Computed values

Within r2SCAN+rVV10, rhombohedral BaIrSb2 in No. 166 is found to have an interband ε2 at 0.5 eV of 21, an interband ε2 at 0.75 eV of 20, an interband ε2 at 1 eV of 14, an interband ε2 at 1.25 eV of 7.5, an interband ε2 at 1.5 eV of 9.9 and an interband ε2 at 2 eV of 8.9. Within DFT (r2SCAN), monoclinic HfSe3 (hafnium triselenide) in No. 11 is found to have a Se rms vibrational amplitude per axis at 0 K of 4.3 pm, a Se rms vibrational amplitude per axis at 300 K of 10.2 pm, a Hf rms vibrational amplitude per axis at 0 K of 3.2 pm and a Hf rms vibrational amplitude per axis at 300 K of 8.4 pm. A (10-11)-oriented surface of rhombohedral Zr5Ga2C3 in No. 166 (Zr-terminated, with C, Ga, Zr and Zr beneath) was studied in DFT (r2SCAN), where its work function φ equals 3.2 eV. triclinic Ba3NbO6 in No. 1 was studied in r2SCAN shifted to the HSE06 gap, where its static index of refraction (electronic only) equals 2.04, its electronic contribution to the dielectric constant equals 4.18, its index of refraction at 589 nm equals 2.18, its optical birefringence (λ → ∞) equals 0.231, its birefringence at a wavelength of 589 nm equals 0.405 and its photon energy at which the direct absorption coefficient reaches 1 μm⁻¹ equals 2.44 eV. ZrSnSe4 in Imm2 was studied in r2SCAN+rVV10, where its average frequency weighted by the Zr partial VDOS equals 167 cm⁻¹, its average frequency weighted by the Sn partial VDOS equals 96 cm⁻¹ and its average frequency weighted by the Se partial VDOS equals 141 cm⁻¹. A H_i center in monoclinic V2O5 (divanadium pentoxide) in No. 12 was studied in hybrid DFT (HSE06), where its E(+/0) - E_VBM equals 2.36 eV and its E_CBM - E(+/0) equals 0.78 eV. Within DFT (r2SCAN), the β-Ga2O3(001)/Ni2In interface is found to have an interface energy per unit area of 1.11 J/m². tetragonal CaMgSn in No. 129 (calculated at 600 K) was studied in DFT (r2SCAN), where its third-order force as a percentage of the second-order force for classical thermal displacements equals 26, its percentage share of four-phonon interactions in the scattering of heat-conducting phonons equals 13 and its percentage of lattice thermal conductivity from wave-like tunnelling equals 4.